First-principles data

| compound | space group | method | remark | result |
|---|---|---|---|---|
| chalcopyrite copper gallium ditelluride | - | r2SCAN meta-GGA | - | conventional cell volume 437.3 Å³; number of formula units Z 4 |
| rhombohedral CaSbO3 | R-3 | rev-vdW-DF2 | - | cell volume V (hexagonal axes) 427.5 Å³; number of formula units Z 6 |
| tetragonal La2RhCuB2N2 | P-4m2 | BLYP | - | unit cell volume 116.4 Å³; number of formula units Z 1 |
| tetragonal AuGaF5 | P4/n | HSE06+D3(BJ) | - | cell volume V (Z = 2) 211.0 Å³ |
| tetragonal Ca2CuGa3Al4 | P-4m2 | DFT (PBEsol) | - | unit cell volume (10 atoms) 189.0 Å³ |
| orthorhombic silver sulfobromide (Ag3SBr) | Cmcm | r2SCAN meta-GGA | - | volume of the conventional unit cell 901.6 Å³; number of formula units Z 8 |
| orthorhombic Cr3CN | Cmcm | r2SCAN meta-GGA | - | unit cell volume 183.0 Å³; number of atoms in the cell 20 |
| C2N4Se2 | C2/m | r²SCAN+D4 | - | volume of the unit cell 254.7 Å³; number of formula units Z 2 |
| tetragonal SrZn2InGa | I4mm | r2SCAN meta-GGA | - | unit cell volume 220.9 Å³; number of formula units Z 2 |
| BaCaMg2In2 | P-3m1 | vdW-DF-cx | - | unit cell volume 182.8 Å³; number of formula units Z 1 |
| Ru2CrGa | P4/mmm | r2SCAN meta-GGA | - | volume of the unit cell 52.92 Å³; number of formula units Z 1 |
| CdZnS2 | P-4m2 | r2SCAN meta-GGA | - | unit-cell volume 89.24 Å³; number of formula units Z 1 |
| VH4O2BrCl | Cm | SevenNet-0 (machine-learned potential) | not the ground state; doubtful: it relaxed to a cell whose proportions differ from the given one's by over 8% | unit cell volume (Z = 2) 259.1 Å³; volume per atom 14.39 Å³ |
| orthorhombic La12AlSi5 | Immm | r2SCAN meta-GGA | - | conventional cell volume (Z = 2) 1094 Å³ |
| hexagonal disodium peroxide (Na2O2) | P-62m | r²SCAN+rVV10 | - | cell volume 143.5 Å³; number of atoms in the cell 12 |
| orthorhombic La2Zn6SnGe2 | Amm2 | r2SCAN meta-GGA | - | unit-cell volume (Z = 2) 441.9 Å³ |